First-principles data

Mo2Zr (P63/mmc, #194) by DFT (r2SCAN) → interband contribution to ε2 at 3 eV 22, interband contribution to ε2 at 5 eV 15
Ti2CrNiIr2Al2 (P-4m2) by DFT (r2SCAN) → interband contribution to ε2 at 3 eV 17, interband contribution to ε2 at 5 eV 11
Ca3Ni2P3 (Cmcm, #63) by DFT (r2SCAN) → interband contribution to ε2 at 3 eV 8.4, interband contribution to ε2 at 5 eV 6.5
Ba2In2Mg15 (R-3m, #166) by DFT (r2SCAN) → interband contribution to ε2 at 3 eV 6.3, interband contribution to ε2 at 5 eV 1.4